First-principles data

With DFT-r2SCAN, we obtain for CuWO4 (P-1) (at 300 K) a median speed of heat-carrying phonons along the highest-κ direction of 2.1 km s⁻¹ and a median lifetime of the phonons responsible for heat conduction along the easiest heat-flow direction of 14 ps.
Calculations on rhombohedral La-Pd-Cu-Li compound LaPdCuLi (R3m) with DFT-PBEsol yield an average DOS within approximately ±0.2 eV of the Fermi level of 0.501 states/eV per atom and an average Fermi velocity of 4.289 10⁵ m/s.
Calculations on tetragonal ErIr₂Si₂ (I4/mmm) with DFT-r2SCAN yield a density of states at the Fermi level with spin-orbit coupling of 0.36 per eV per atom.
With r²SCAN+rVV10, we obtain for P-62m Pd2Si(11-21) on Fddd TiSi2(010) a work of separation of 2.86 J/m2, a shortest nearest-neighbor distance across the interface of 2.32 Å and a work function of Pd$_{2}$Si minus that of TiSi$_{2}$ of 0.74 eV.
With DFT-r2SCAN, we obtain for tetragonal Ca-Ag-In-Al compound Ca$_{2}$Ag$_{4}$InAl$_{3}$ (P-4m2) an abs(C$_{Q}$) for In of 76.4 MHz and a highest zero-field quadrupole resonance frequency of the In nuclei of 12.7 MHz.
With r²SCAN+rVV10, we obtain for Cmcm ZrSi(010) on P42/n Zr3Si(100) a work of separation of 3.19 J/m2, a shortest nearest-neighbor distance across the interface of 2.40 Å and a work function of ZrSi minus that of Zr$_{3}$Si of 0.98 eV.
With DFT-r2SCAN, we obtain for triclinic Na$_{2}$Mg(SeO$_{4}$)$_{2}$·2H$_{2}$O (P-1) a 1s orbital population per H atom (occupied states) of 0.4, an occupied H 1s band center relative to the valence band maximum of -6.60 eV, a 4p orbital population per Se atom (occupied states) of 1.4, an occupied Se 4p band center relative to the valence band maximum of -4.96 eV, a 2p orbital population per O atom (occupied states) of 5.0 and an occupied O 2p band center relative to the valence band maximum of -2.18 eV.
With r²SCAN with HSE06 band edges, we obtain for substitutional Li on the Zn site in triclinic Ga$_{3}$ZnON$_{3}$ (P1) (crystallographic site 1a located at 0.16, 0.82, 0.25) (remark: further charges may be stable) a zero-phonon energy for electron capture at a centre of charge 0 of 1.87 eV, a d$_{FC}$ (electron capture, initial charge state 0) of 0.65 eV, a mean phonon energy ħω for electron capture at q = 0 of 56 meV, a lower-bound estimate of the Huang–Rhys parameter S for electron trapping in charge state 0 of 11.5, a classical activation energy for non-radiative electron capture by a centre of charge 0 of 0.57 eV and a peak emission energy E$_{em}$ for electron capture at charge 0 (if radiative) of 1.22 eV.
With r²SCAN+D3, we obtain for amorphous As$_{0.54}$Te$_{0.46}$ (remark: a learned potential made the glass) a ΔE$_{f}$ of 0.111 eV per atom.
With DFT-HSE06, we obtain for trigonal MgGeP (P-3m1) a calculated band-gap energy of 0.00 eV.
With DFT-r2SCAN, we obtain for hexagonal Gd-Mg-Cu-Al compound Gd$_{3}$Mg$_{3}$CuAl$_{2}$ (P-62m) an average QTAIM charge of Gd of 1.24 e, an average QTAIM charge of Mg of 1.26 e, an average QTAIM charge of Cu of -2.86 e and an average QTAIM charge of Al of -2.32 e.
With DFT-r2SCAN, we obtain for cubic Mg-In-Sn compound Mg$_{8}$InSn$_{4}$ (Pm-3m) a plasma frequency ω$_{p}$ of 4.21 eV, an rms Fermi velocity ⟨v_F²⟩^(1/2) of 7.69 ×10⁵ m/s and a resistivity–mean free path product (ρλ) of 23.0 ×10⁻¹⁶ Ω m².